{"compound": "MgZn2F6", "space_group": "P4_2/mnm, #136", "system": "(100) surface, terminated by 3 F, with MgZn2 beneath, from the bulk band edges", "method": "DFT (r2SCAN)", "surface ionisation energy [eV]": 9.3}